First-principles data

According to DFT (PBEsol), the Nb-Cu-Zn compound NbCuZn [#187] has a unit cell volume of 42.36 Å³ and a number of atoms in the cell of 3. According to DFT (r2SCAN), MnP4 [Cc] has a unit cell volume of 580.0 Å³, a number of formula units Z of 8 and a volume per atom of 14.50 Å³. At the hybrid DFT (HSE06) level, Y3BiS6 (yttrium bismuth sulfide) [#11] shows a unit cell volume (20 atoms) of 477.4 Å³ and a volume per atom of 23.87 Å³. At the DFT (PBEsol) level, the Cu-Al compound Cu4Al [#12] shows a unit cell volume of 118.3 Å³, a number of formula units Z of 2 and a volume per atom of 11.83 Å³. At the r2SCAN+rVV10 level, Zr2Te3F2 [#4] shows a unit cell volume of 1414 Å³, a number of atoms in the cell of 56 and a volume per atom of 25.25 Å³. At the PET-OMat-S (machine-learned potential) level, the Ni-Cu-Al compound NiCuAl6 [#187] shows a unit cell volume of 121.6 Å³ and a number of formula units Z of 1. According to PBE0, monoclinic SrCrO4 has a unit cell volume of 347.8 Å³ and a number of formula units Z of 4. At the DFT (PBE) level, Ca2ScBiO6 [P4/mmm] shows a unit cell volume of 141.5 Å³ and a number of formula units Z of 1. At the DFT (r2SCAN) level, BaSnH (barium tin hydride) [#11] shows a unit cell volume (12 atoms) of 327.1 Å³ and a volume per atom of 27.26 Å³. According to DFT (r2SCAN), Ca2Cu3Si5 (calcium copper silicide) [#115] has a unit cell volume (Z = 1) of 164.0 Å³. According to DFT (PBEsol), CaPtSiGe2 [#107] has a unit cell volume of 187.6 Å³, a number of formula units Z of 2 and a volume per atom of 18.76 Å³. At the DFT (PBEsol) level, cubic TaN shows a unit cell volume of 83.80 Å³ and a number of formula units Z of 4. According to DFT (PBEsol), NiOsTe4 (nickel osmium telluride) [#14] has a unit cell volume of 258.5 Å³, a number of atoms in the cell of 12 and a volume per atom of 21.54 Å³. According to DFT (PBE), chalcopyrite MgSiP2 [#122] has a unit cell volume (16 atoms) of 339.5 Å³. At the MACE-MPA-0+D3(BJ) (machine-learned potential) level, MgZnSn2O6 (magnesium zinc tin oxide) [#8] shows a unit cell volume (20 atoms) of 242.1 Å³. According to DFT (PBEsol), K3Sc3SeS2Te3 [#8] has a unit cell volume (24 atoms) of 648.3 Å³ and a volume per atom of 27.01 Å³.